{"compound": "inverse spinel MgGa2O4", "space_group": "Imma", "system": "at 300 K", "method": "r²SCAN", "cutoff frequency for 50% of the phonon heat transport [cm-1]": 81, "cutoff frequency for 90% of the phonon heat transport [cm-1]": 188}
{"compound": "PrYbS3", "space_group": "Cmcm", "system": "at 600 K", "method": "r²SCAN", "cutoff frequency for 50% of the phonon heat transport [cm-1]": 48, "cutoff frequency for 90% of the phonon heat transport [cm-1]": 125}
{"compound": "PtSc6O12", "space_group": "R-3", "system": "at 600 K", "method": "r²SCAN", "cutoff frequency for 50% of the phonon heat transport [cm-1]": 76, "cutoff frequency for 90% of the phonon heat transport [cm-1]": 326}
{"compound": "monoclinic perovskite BiScO3", "system": "at 600 K", "method": "r²SCAN", "cutoff frequency for 50% of the phonon heat transport [cm-1]": 50, "cutoff frequency for 90% of the phonon heat transport [cm-1]": 284}
{"compound": "PtGe2", "space_group": "Pnnm", "system": "at 300 K", "method": "r²SCAN", "cutoff frequency for 50% of the phonon heat transport [cm-1]": 51, "cutoff frequency for 90% of the phonon heat transport [cm-1]": 108}
{"compound": "RbFe(SO4)2", "space_group": "P-3", "system": "at 300 K", "method": "r2SCAN+U", "cutoff frequency for 50% of the phonon heat transport [cm-1]": 51, "cutoff frequency for 90% of the phonon heat transport [cm-1]": 274}
{"compound": "Cs2LiNbS4", "space_group": "P-1", "system": "at 300 K", "method": "r2SCAN+rVV10", "cutoff frequency for 50% of the phonon heat transport [cm-1]": 23, "cutoff frequency for 90% of the phonon heat transport [cm-1]": 63}
{"compound": "Tb3CuSiS7", "space_group": "P63", "system": "at 300 K", "method": "r²SCAN", "cutoff frequency for 50% of the phonon heat transport [cm-1]": 40, "cutoff frequency for 90% of the phonon heat transport [cm-1]": 92}